{"formula": "α-quartz SiO2", "case": "interstitial Cr (Cr_i) diffusion, neutral charge state, unpaired electrons: 4", "xc": "RPA+ on HSE06's orbitals", "remark": "r2SCAN's value in the smaller cell, where this and the later corrections are taken, differs from the larger cell's by 0.24 eV; this method missed its lab check", "energy barrier to migration along [0 0 1] [eV]": 1.03}
{"formula": "yttrium nickel bismuth antimonide (Y4Ni4Bi3Sb5)", "sg": "P-4m2", "xc": "r²SCAN", "ħω_p [eV]": 3.94, "square root of the mean-square Fermi velocity [×10⁵ m/s]": 5.32, "ρ0 × λ [×10⁻¹⁶ Ω m²]": 18.9, "minimum unscreened plasma frequency [eV]": 2.38, "maximum plasma frequency [eV]": 4.52, "ρ0λ along the best axis [×10⁻¹⁶ Ω m²]": 14.8}
{"formula": "sodium zinc chloride (Na2ZnCl4)", "sg": "Cmmm", "xc": "WC", "calculated min. direct gap [eV]": 4.226}
{"formula": "GaPO3Se", "sg": "P1", "xc": "r²SCAN", "EFG tensor eigenvalue Vzz for Ga [×10²¹ V/m²]": -5.17, "Ga-site field-gradient asymmetry parameter": 0.57, "absolute value of eQV_zz/h at the gallium nucleus [MHz]": 21.4, "Ga NQR frequency ν_NQR (highest line) [MHz]": 11.3, "EFG tensor eigenvalue Vzz for P [×10²¹ V/m²]": 1.05, "P-site field-gradient asymmetry parameter": 0.81}
{"formula": "magnesium zirconium sulfide (Mg2ZrS4)", "sg": "P4_122", "xc": "r²SCAN", "dE_g/dP [meV/GPa]": -14.3, "calculated band gap volume deformation potential [eV]": 1.02, "calculated volume deformation potential of the minimum direct band gap [eV]": 1.02, "hydrostatic bulk modulus [GPa]": 71.1}
{"formula": "barium platinum gold germanide (Ba2Pt4AuGe3)", "sg": "P-4m2", "xc": "r²SCAN", "hyperbolic bandwidth [eV]": 0.00, "interband ε2 averaged over 800–2500 nm": 32}
{"formula": "USe2Br", "sg": "Cmcm", "xc": "r2SCAN+rVV10", "average volume of uranium atoms by Bader partitioning [Å3]": 19.1, "average volume of selenium atoms by Bader partitioning [Å3]": 28.5, "average volume of bromine atoms by Bader partitioning [Å3]": 30.5}
{"formula": "cadmium zinc sulfide (CdZn4S5)", "sg": "P3m1", "case": "(11-20)-oriented surface, CdZn4S5 termination above CdZn4S5, from the bulk band edges", "xc": "r²SCAN", "E_vac − E_CBM [eV]": 3.98}
{"formula": "C14H4S12", "sg": "P-1", "xc": "HSE", "calculated band-gap energy [eV]": 1.98}
{"formula": "PtB2S4O16", "sg": "P-1", "xc": "r2SCAN+rVV10", "shear modulus G [GPa]": 18.4, "Young's modulus [GPa]": 45.4, "ν": 0.23, "mass density [g/cm³]": 3.53, "hydrostatic bulk modulus [GPa]": 21.1, "AU": 8.8}
{"formula": "Sr2(CN2)Cl2", "sg": "C2/m", "xc": "r²SCAN", "highest polar longitudinal optical phonon frequency [1/cm]": 2115}
{"formula": "scandium gallium aluminum phosphide (Sc3Ga2Al3P8)", "sg": "Cmm2", "case": "neutral Ga_P center (next to 2 Al, 1 Ga and 1 Sc), 32-atom supercell", "xc": "revTPSS", "calculated energy of the lowest unoccupied state relative to the highest occupied state [eV]": 0.100}